DFT results

Bi2SmLi3S6 (space group C2/m) by r²SCAN => density of states effective mass for electrons 1.1 m_e, N_c at room temperature 3e+19 cm^-3, energy separation between the two lowest conduction bands 0.55 eV, hole effective mass m_p* 0.51 m_e, hole density-of-states effective mass 0.70 m_e, effective density of states for holes at room temperature 1.5e+19 cm^-3
Lu3AsSeS (space group Imm2), wavelength: 633, thickness: 10 by r²SCAN => ΔR between polarizations at 633 nm 7 points, a* − b* 37
Cs2Zn(SO4)2·6H2O (space group P2_1/c) by r²SCAN => S 3p orbital occupancy per atom 1.2, normalized first moment of the occupied S 3p projected density of states about the VBM -5.59 eV, O 2p orbital occupancy per atom 5.0, normalized first moment of the occupied O 2p projected density of states about the VBM -3.02 eV
(111)-oriented LiSCN surface (space group Pnma), S termination above Li (out of LiS) and C, from the bulk band edges by r²SCAN => E_vac − E_CBM 2.18 eV
Rb2AuIBr6 (space group P21/c) by r²SCAN+rVV10 => E_hull 9 meV atom⁻¹, cohesive energy 2.52 eV per atom, calculated density 4.57 g/cm3, SOC-corrected formation energy -0.940 eV per atom
(01-15)-oriented Cr3N2 surface (space group R-3c) by r²SCAN => E_vac − E_F 3.89 eV
W3Ta2Si10 (space group Cccm) by Meep, on r²SCAN => wire grid polarizer contrast ratio at 365 nm 53.2 dB, wire-grid polarizer transmittance at 365 nm 55 %
Ca2SrF6 (space group I4/mmm) by r²SCAN => average second-order on-site IFC of Sr atoms 159 N/m, average second-order on-site IFC of Ca atoms 127 N/m, average second-order on-site IFC of F atoms 85 N/m
Y7Rh3 (space group P63mc) by r²SCAN => calculated band gap 0.00 eV; vs experiment: band gap = 0 eV (hP20 (Fe3Th7 type), a metal, no gap)
α-Tl (0001)/hexagonal molybdenum ditelluride (0001) junction by r²SCAN+rVV10 => d_min (film–substrate) 3.70 angstrom, interface dipole barrier -0.575 eV
ordered Cs0.5Rb0.5BrF (space group Cmcm) by HSE => bulk modulus K 18 GPa
ZnCuMg14 (space group P-6m2) by r²SCAN => Cu 3d orbital occupancy per atom 9.9, Cu 3d-band center vs. E_F (occupied states) -2.85 eV, Zn 3d orbital occupancy per atom 10, Zn 3d-band center vs. E_F (occupied states) -7.41 eV
(10-10)-oriented NiAs-type TiSb surface by GGA-PBEsol => surface energy per unit area 1.23 J/m2
chalcopyrite ZnGeAs2 (space group I-42d), neutral missing arsenic atom, under arsenic-rich conditions by r²SCAN => formation enthalpy 2.31 eV
wurtzite ZnTe (space group P6_3mc), holmium-for-zinc substitution, in the growth limit that most favours this defect by r²SCAN+rVV10 with HSE06 band edges => formation energy ΔE_f with the Fermi level at the center of the bandgap 1.77 eV
Ni0.25Mg0.75O (space group Fm-3m), random alloy by r²SCAN+U => ΔE_f -2.60 eV per atom
Sn2In6Ba (space group P4/mmm) by r²SCAN (remark: metallic, and in good metals electrons carry most of the heat) => bulk-to-shear modulus ratio 7.30, longitudinal acoustic velocity 2.58 km s⁻¹, shear-wave speed c_s 0.88 km s⁻¹, v_m 1.00 km s⁻¹, Debye characteristic temperature 96 K, minimal lattice thermal conductivity (k_min) 0.25 W/(m·K)
ScK2Si4O10F (space group I4/m) by r²SCAN => hole eff. mass (ab plane) 2.7 m_e, hole mass parallel to the c-axis 20 m_e
(201)-oriented RhNi2Ca4C5 surface (space group C2/m), ISPIN = 1 by r²SCAN => E_vac − E_F 3.10 eV
Fe2UGe2 (space group I4/mmm) by PBEsol+SOC (remark: doubtful) => density of electronic states g(E) within roughly 0.2 eV on either side of the Fermi level 1.273 states/eV per atom, largest single-site spin moment (m_max) 0.017 Bohr magnetons
gamma-AlTi (space group P4/mmm) by OFR2 => bulk modulus K 123 GPa; vs experiment: AlTi (γ, P4/mmm): bulk modulus = 111 GPa
CeIrSi (space group P213) by r²SCAN => Si 3p orbital occupancy per atom 2.8, Si 3p-band center vs. E_F (occupied states) -3.28 eV
Pt3Sb2 (space group Ibam) by r²SCAN => average volume per atom 19.3 A^3/atom
Pt4Sr3Sb4 (space group Immm) by r²SCAN+rVV10 => lightness in the CIE L*a*b* color space 69, CIE 1976 a* coordinate -1, CIE b* 6, colour coordinate C* (CIELAB) 6